First-principles data

formula	space group	method	result
CrRh8Pt2	C2/m	r²SCAN	m(Cr) 2.51 μB; m(Pt) -0.13 μB
RhCrPtO₆	P3̄1c, trigonal	r²SCAN	m(Pt) -0.06 μB; m(Cr) 1.87 μB; m(Rh) -0.38 μB; m(O) -0.12 μB